formula  symmetry  functional  result
orthorhombic Y2FeO5  Pnma, orthorhombic  r²SCAN+U  mean Bader charge (Y) 2.26 e; mean Bader charge (Fe) 1.91 e; mean Bader charge (O) -1.29 e
Ti2Mn2Ir2AlSi  P-4m2  DFT (r2SCAN)  mean Bader charge (Ti) 1.44 e; mean Bader charge (Mn) -0.15 e; mean Bader charge (Ir) -2.43 e; mean Bader charge (Al) 1.98 e; mean Bader charge (Si) 0.30 e
C17H14BFN2O2  P21  r²SCAN+rVV10  mean Bader charge (C) 0.12 e; mean Bader charge (H) 0.13 e; mean Bader charge (B) 2.35 e; mean Bader charge (O) -1.34 e; mean Bader charge (N) -1.34 e; mean Bader charge (F) -0.85 e
rhombohedral Mg2ScCr3Se8  R-3m, rhombohedral  DFT (r2SCAN)  mean Bader charge (Mg) 1.65 e; mean Bader charge (Sc) 1.82 e; mean Bader charge (Cr) 1.31 e; mean Bader charge (Se) -1.13 e
tetragonal Ba2Pt3AuSb4  P-4m2, tetragonal  r²SCAN+rVV10  mean Bader charge (Ba) 1.30 e; mean Bader charge (Pt) -1.02 e; mean Bader charge (Au) -0.63 e; mean Bader charge (Sb) 0.27 e
HfAu4  I4/m  DFT (r2SCAN)  mean Bader charge (Hf) 1.93 e; mean Bader charge (Au) -0.48 e
cubic ZrFe4P12  Im-3, cubic  DFT (r2SCAN)  mean Bader charge (Zr) 1.89 e; mean Bader charge (Fe) 0.25 e; mean Bader charge (P) -0.24 e
orthorhombic Na2LiUSe4  Fmmm, orthorhombic  DFT (r2SCAN)  mean Bader charge (Na) 0.86 e; mean Bader charge (Li) 0.91 e; mean Bader charge (U) 2.02 e; mean Bader charge (Se) -1.16 e
tetragonal Ni3Zn2Al  P4/mmm, tetragonal  DFT (r2SCAN)  mean Bader charge (Ni) -0.80 e; mean Bader charge (Zn) 0.23 e; mean Bader charge (Al) 1.95 e
rhombohedral Sc4Ru2RhIn  R-3m, rhombohedral  DFT (r2SCAN)  mean Bader charge (Sc) 1.50 e; mean Bader charge (Ru) -1.73 e; mean Bader charge (Rh) -1.68 e; mean Bader charge (In) -0.87 e
orthorhombic SrRu2C2  Fddd, orthorhombic  DFT (r2SCAN)  mean Bader charge (Sr) 1.37 e; mean Bader charge (Ru) 0.31 e; mean Bader charge (C) -0.99 e
monoclinic C10H12N4O  P2/c, monoclinic  r²SCAN+rVV10  mean Bader charge (C) 0.28 e; mean Bader charge (H) 0.24 e; mean Bader charge (O) -1.26 e; mean Bader charge (N) -1.11 e
In3Sn2Bi  P21/m  DFT (r2SCAN)  mean Bader charge (In) 0.14 e; mean Bader charge (Sn) -0.08 e; mean Bader charge (Bi) -0.26 e
orthorhombic Ba2AuPaS5  Cmc2_1, orthorhombic  r²SCAN+rVV10  mean Bader charge (Ba) 1.48 e; mean Bader charge (Au) 0.03 e; mean Bader charge (Pa) 2.30 e; mean Bader charge (S) -1.06 e
Cs2ZnCl4  Pnma  r²SCAN+rVV10  mean Bader charge (Cs) 0.88 e; mean Bader charge (Zn) 1.14 e; mean Bader charge (Cl) -0.72 e
tetragonal YZr2Ir3  P4/mmm, tetragonal  DFT (r2SCAN)  mean Bader charge (Y) 1.68 e; mean Bader charge (Zr) 1.76 e; mean Bader charge (Ir) -1.73 e
triclinic Ag4Br2Cl5  P-1, triclinic  r²SCAN+rVV10  mean Bader charge (Ag) 0.72 e; mean Bader charge (Br) -0.24 e; mean Bader charge (Cl) -0.48 e
monoclinic RbGa2P5O16  Pc, monoclinic  DFT (r2SCAN)  mean Bader charge (Rb) 0.93 e; mean Bader charge (Ga) 2.15 e; mean Bader charge (P) 3.89 e; mean Bader charge (O) -1.54 e
RbKZn2As2  P-3m1  r²SCAN+rVV10  mean Bader charge (Rb) 0.74 e; mean Bader charge (K) 0.76 e; mean Bader charge (Zn) 0.37 e; mean Bader charge (As) -1.12 e
tetragonal Ag2TeF6  P4_2/mnm, tetragonal  DFT (r2SCAN)  mean Bader charge (Ag) 0.82 e; mean Bader charge (Te) 2.75 e; mean Bader charge (F) -0.73 e
tetragonal Zr2Ti2BiAs  I4mm, tetragonal  DFT (r2SCAN)  mean Bader charge (Zr) 1.15 e; mean Bader charge (Ti) 0.70 e; mean Bader charge (Bi) -1.74 e; mean Bader charge (As) -1.96 e
orthorhombic Sr2PtCuGa4  Amm2, orthorhombic  DFT (r2SCAN)  mean Bader charge (Sr) 1.36 e; mean Bader charge (Pt) -1.48 e; mean Bader charge (Cu) -0.63 e; mean Bader charge (Ga) -0.15 e
cubic AgNi2S4  Fd-3m, cubic  DFT (r2SCAN)  mean Bader charge (Ag) 0.46 e; mean Bader charge (Ni) 0.77 e; mean Bader charge (S) -0.50 e
monoclinic BaGa2As2  P2/m, monoclinic  r²SCAN+rVV10  mean Bader charge (Ba) 1.30 e; mean Bader charge (Ga) 0.48 e; mean Bader charge (As) -1.13 e
orthorhombic Mg2Ga6Ge  Immm, orthorhombic  DFT (r2SCAN)  mean Bader charge (Mg) 1.52 e; mean Bader charge (Ga) -0.37 e; mean Bader charge (Ge) -0.81 e
orthorhombic NbW3Mo4  Pmmm, orthorhombic  DFT (r2SCAN)  mean Bader charge (Nb) 0.73 e; mean Bader charge (W) -0.13 e; mean Bader charge (Mo) -0.09 e
Sr2Pd4InSn  P-3m1  DFT (r2SCAN)  mean Bader charge (Sr) 1.42 e; mean Bader charge (Pd) -0.80 e; mean Bader charge (In) 0.25 e; mean Bader charge (Sn) 0.12 e
rhombohedral Ca3Pt2  R-3, rhombohedral  DFT (r2SCAN)  mean Bader charge (Ca) 1.31 e; mean Bader charge (Pt) -1.97 e
tetragonal CuCoAlO4  P4_122, tetragonal  r²SCAN+U  mean Bader charge (Cu) 1.39 e; mean Bader charge (Co) 1.40 e; mean Bader charge (Al) 2.58 e; mean Bader charge (O) -1.35 e
rhombohedral La6CoIr2Au  R3, rhombohedral  DFT (r2SCAN)  mean Bader charge (La) 1.17 e; mean Bader charge (Co) -1.58 e; mean Bader charge (Ir) -1.98 e; mean Bader charge (Au) -1.49 e
FePd9Ga2  P4/mmm  DFT (r2SCAN)  mean Bader charge (Fe) 0.86 e; mean Bader charge (Pd) -0.25 e; mean Bader charge (Ga) 0.68 e
monoclinic V2FeGe  P2_1/m, monoclinic  DFT (r2SCAN)  mean Bader charge (V) 0.70 e; mean Bader charge (Fe) -0.40 e; mean Bader charge (Ge) -1.00 e